Simulation summary

Crystal; Space group; Method; Cell volume [Å³]; Number of atoms in the cell
ScAlB2N4; Pm; PET-MAD-S 1.6+D3(BJ) (machine-learned potential); 67.86; 8
Li3CoPt4; I4/mmm; r2SCAN; 211.5; 16
SnSCNF; Pnma; rev-vdW-DF2; 390.0; 20
TlAgCuBr3; P21/m; r2SCAN+rVV10; 322.6; 12